{"formula": "AsGeMo", "sg": "P3_212, trigonal", "xc": "DFT (r2SCAN)", "unit-cell volume (Z = 3) [Å³]": 140.8}
{"formula": "P-AlCTi3", "xc": "DFT-LDA", "volume of the conventional unit cell (Z = 1) [Å³]": 69.06}
{"formula": "Ca3Th2PuP6", "sg": "C2/m", "xc": "r2SCAN+rVV10", "cell volume V [Å³]": 598.1, "number of formula units Z": 2}
{"formula": "Fe7Si", "sg": "I4/mmm, tetragonal", "xc": "BEEF-vdW", "unit cell volume [Å³]": 183.2, "number of atoms in the cell": 16, "volume per atom [Å³]": 11.45}